Crystal & Space group & System & Theory & Remark & Result \\
\hline
Cd6S5Se & R3 & Ga substituting for Cd (site 1 of 4), 1 in 12 & MACE-MPA-0 (machine-learned potential) & - & substitution energy 0.32 eV \\
FeIn2AlO6 & P-6m2 & - & r2SCAN+U & the magnetic order is undecided & largest atomic moment 3.86 μB; magnetisation 0.17 T; lead of parallel spins over the best other order -203.8 meV per magnetic atom \\
HfWN & P4/nmm & - & HSE06 & without LO-TO splitting & highest zone-center phonon frequency 586 cm-1 \\
AlSn$_2$Se$_5$F & P2$_1$/c & - & r2SCAN+rVV10 & - & volume 23.5 Å³/atom \\
ZrS$_3$ & P2$_1$/m & at a temperature of 300 K & r2SCAN+rVV10 & - & median speed (heat carriers along the worst direction) 1.8 km/s; median lifetime (heat carriers along the worst direction) 57 ps \\
K$_2$WCl$_2$F$_4$ & C2/m & - & r2SCAN+U shifted to the HSE06 gap & - & refractive index at long wavelengths 1.64; electronic permittivity 2.70; refractive index at 589 nm 1.67; birefringence at long wavelengths 0.131; birefringence at 589 nm 0.144; onset of direct absorption at 1 per μm 3.94 eV \\
Zn$_3$BeSe$_4$ & I$\bar{4}$2m & - & r2SCAN & signs depend on the cell's orientation & ions' part of the Pockels coefficient (r63) 0.10 pm/V; ions' part of the Pockels coefficient (r41) 0.07 pm/V \\
C$_2$H$_3$CuN$_4$S & P2$_1$/c & - & r2SCAN+rVV10 & - & electrons per atom (filled shells, H 1s) 0.6; band centre from the valence band top (filled shells, H 1s) -7.05 eV; electrons per atom (filled shells, S 3p) 4.4; band centre from the valence band top (filled shells, S 3p) -3.78 eV \\
Sr$_7$Ru$_4$O$_{19}$ & C2/m & - & r2SCAN & - & elastic constant (C44) 49.5 GPa; elastic constant (C55) 65.5 GPa; elastic constant (C66) 36.3 GPa; elastic constant (C15) -2.2 GPa; elastic constant (C25) -5.6 GPa; elastic constant (C35) 4.2 GPa \\
CaMgFe$_4$ & F$\bar{4}$3m & double counting: fixed, bands: pbesol, kelvin: 600 & PBEsol+DMFT at 600 K with a fixed double counting & - & magnetic ions' share of the states at the poorer edge of the gap by DMFT, taken as 0 if there is no gap or a wide band sets it 0.00 %; mean lasting moment of the Fe atoms by DMFT 1.90 μB \\
SrRuO$_3$ & C2/m & (100) slab, outermost layer O, subsurface Sr, from the bulk band edges & r2SCAN & - & surface electron affinity 3.22 eV \\
KCa$_4$(BO$_3$)$_3$ & Ama2 & $\mathrm{O_{i}}$ center & r2SCAN with HSE06 band edges & further charges may be stable & zero phonon line (electron capture at charge 0) 4.02 eV; relaxation energy (electron capture at charge 0) 4.49 eV \\
Zn(0001) on top of BN(110) (zinc blende type) & - & - & r2SCAN+rVV10 & - & spacing 2.79 Å \\
Sr$_3$WN$_3$ & Cmcm & - & r2SCAN & - & mean Bader charge (Sr) 1.37 e; mean Bader charge (W) 1.08 e; mean Bader charge (N) -1.73 e \\
RbScPuCl$_6$ & P$\bar{3}$1c & - & r2SCAN+rVV10 & - & sizes of spin moments (with spin-orbit coupling, Sc) 0.25 μB; sizes of spin moments (with spin-orbit coupling, Pu) 5.05 μB; net spin moment (with spin-orbit coupling) 5.86 μB per formula unit \\
T2-MgAl$_2$C$_2$ & P$\bar{3}$m1 & - & r2SCAN & - & density 2.99 g/cm³; energy above competing phases -38 meV/atom; cohesive energy 5.02 eV/atom \\